With DFT (PBEsol), we obtain for HfTiN2O [I4mm] a cell volume (Z = 2) of 155.1 Å³.

Calculations on RbTlCaCl6 [P312] with r2SCAN+rVV10 yield a cell volume (9 atoms) of 289.2 Å³ and a volume per atom of 32.13 Å³.

With r2SCAN meta-GGA, we obtain for PtPd8Sn2 [Immm] a cell volume of 360.2 Å³ and a number of atoms in the cell of 22.

Calculations on Ag3TaSSe3 [R3m] with r2SCAN meta-GGA yield a cell volume (hexagonal axes) of 710.8 Å³ and a number of atoms in the cell of 24.

With r2SCAN+U, we obtain for SrY3Fe4O12 [Pm] a cell volume (20 atoms) of 227.4 Å³.

Calculations on CuGa7Si8O28 [P1] with r2SCAN meta-GGA yield a cell volume (Z = 1) of 481.8 Å³.

With r2SCAN meta-GGA, we obtain for RbK2TlCl4 [P2/m] a cell volume (8 atoms) of 263.0 Å³ and a volume per atom of 32.88 Å³.

Calculations on PbAs2O6 [P-31m] with HSE06 hybrid DFT yield a cell volume (9 atoms) of 114.2 Å³ and a volume per atom of 12.69 Å³.

With DFT (PBEsol), we obtain for Zr5NbB5 [C2/m] a cell volume (22 atoms) of 328.2 Å³.

With r2SCAN meta-GGA, we obtain for LaAlGe3O9 [R-3] a cell volume (hexagonal axes) of 950.9 Å³ and a number of formula units Z of 6.

With r2SCAN+U, we obtain for ZnNiZrO5 [P4/nmm] a cell volume (Z = 2) of 217.3 Å³.

Calculations on CsTlSiSe3 [C2/m] with r2SCAN+rVV10 yield a cell volume of 781.7 Å³ and a number of atoms in the cell of 24.